{"compound": "a-Al40O60 (at.%)", "system": "Sc_Al, site-to-site average", "method": "HSE06", "remark": "this method failed its lab check; a learned potential made the glass; often metastable", "charge-state transition level (0/-) referenced to the VBM [eV]": 5.61, "charge-state transition level (0/-) under the CBM [eV]": -0.15}
{"compound": "CuAlGeS4", "space_group": "I-4", "system": "S vacancy", "method": "HSE06", "charge-state transition level (2+/0) referenced to the VBM [eV]": 0.59, "charge-state transition level (2+/0) under the CBM [eV]": 2.39}
{"compound": "SnBa2", "space_group": "Pnma, no. 62", "system": "Sb_Sn", "method": "HSE06", "remark": "further charges may be stable", "charge-state transition level (+/0) referenced to the VBM [eV]": 0.36, "charge-state transition level (+/0) under the CBM [eV]": 0.00}
{"compound": "SrK2P4O12", "space_group": "I-4, no. 82", "system": "Sr_K", "method": "r²SCAN with HSE06 band edges", "charge-state transition level (+/-) referenced to the VBM [eV]": 5.67, "charge-state transition level (+/-) under the CBM [eV]": 1.98}